Calculated properties

Task: estimate the r²SCAN result for V2Pd3 intermetallic (I4/mmm, no. 139).
Answer: volume of the conventional unit cell (Z = 2) 140.8 Å³

Q: What does BEEF-vdW give for Ca3In2Sn intermetallic (Cmmm, no. 65)?
A: The cell volume is 355.6 Å³ and the number of formula units Z is 2.

Task: estimate the r²SCAN result for Co2N (Pnnm).
Answer: conventional cell volume 53.65 Å³ and number of atoms in the cell 6

Task: estimate the GGA-PBEsol result for BaI4 (barium iodide) (P-1, no. 2).
Answer: volume of the conventional unit cell (10 atoms) 449.4 Å³

Task: estimate the GGA-PBEsol result for BaPdH3 (barium palladium hydride) (I4/mcm, no. 140).
Answer: volume of the conventional unit cell (Z = 4) 248.8 Å³ and volume per atom 12.44 Å³

Q: What does r²SCAN give for L10 InMg?
A: The cell volume V (2 atoms) is 45.36 Å³ and the volume per atom is 22.68 Å³.

Q: What does GGA-PBEsol give for cubic SiP2O7 (Pa-3, no. 205)?
A: The unit cell volume is 454.8 Å³ and the number of atoms in the cell is 40.

Q: What does MACE-MPA-0 (machine-learned potential) give for Zn2Cd3Se4Te (Cm, no. 8)?
A: The conventional cell volume is 572.3 Å³ and the number of formula units Z is 2.

Task: estimate the r²SCAN result for AlGa3PAs3 (Cm, no. 8).
Answer: cell volume V 354.0 Å³, number of atoms in the cell 16 and volume per atom 22.13 Å³

Q: What does r²SCAN give for YAuPb intermetallic (F-43m, no. 216)?
A: The conventional cell volume is 313.9 Å³ and the number of formula units Z is 4.

Q: What does r²SCAN give for La2AlSi2 (lanthanum aluminum silicide) (Immm, no. 71)?
A: The unit cell volume (Z = 2) is 235.8 Å³.

Task: estimate the r2SCAN+rVV10 result for WTa4SSe9 (R3m, no. 160).
Answer: cell volume V (hexagonal axes) 972.0 Å³ and number of atoms in the cell 45

Task: estimate the GGA-PBEsol result for SnSi2O6 (C222).
Answer: cell volume (18 atoms) 292.7 Å³ and volume per atom 16.26 Å³

Q: What does SevenNet-l3i5 (machine-learned potential) give for K3AgTe (P63/m)?
A: The unit cell volume is 401.0 Å³ and the number of formula units Z is 2.

Q: What does HSE give for TiZn5 intermetallic (P2/m, no. 10)?
A: The unit cell volume (6 atoms) is 89.86 Å³ and the volume per atom is 14.98 Å³.

Q: What does r2SCAN+rVV10 give for In4SeS5 (Pmmn, no. 59)?
A: The unit cell volume is 486.4 Å³, the number of formula units Z is 2 and the volume per atom is 24.32 Å³.

Q: What does GGA-PBEsol give for Ta8Ag intermetallic (I4/mmm, no. 139)?
A: The cell volume is 316.4 Å³ and the number of atoms in the cell is 18.

Task: estimate the SevenNet-l3i5 (machine-learned potential) result for SrAl2ZrO6 (strontium aluminum zirconium oxide) (R32, no. 155).
Answer: unit cell volume (hexagonal axes, Z = 3) 313.8 Å³ and volume per atom 10.46 Å³

Q: What does GGA-PBEsol give for Ca3PbSe4 (calcium lead selenide) (I4/mmm, no. 139)?
A: The unit cell volume (Z = 4) is 842.4 Å³.

Task: estimate the r²SCAN result for La7Ge3 (lanthanum germanide) (P63mc, no. 186).
Answer: conventional cell volume (20 atoms) 643.6 Å³ and volume per atom 32.18 Å³

Task: estimate the GFN1-xTB (tight binding) result for Ti2AlO4 (titanium aluminum oxide) (Fd-3m, no. 227).
Answer: volume of the unit cell 525.0 Å³ and number of formula units Z 8

Q: What does AM05 give for Ni2SnSb (nickel tin antimonide) (P-6m2, no. 187)?
A: The unit cell volume (4 atoms) is 66.58 Å³.

Q: What does r²SCAN give for Al4As3Sb (P-4m2, no. 115)?
A: The unit cell volume (8 atoms) is 195.4 Å³.

Q: What does HSE give for beta-MoMgO4 (C2/m, no. 12)?
A: The volume of the conventional unit cell (48 atoms) is 644.1 Å³ and the volume per atom is 13.42 Å³.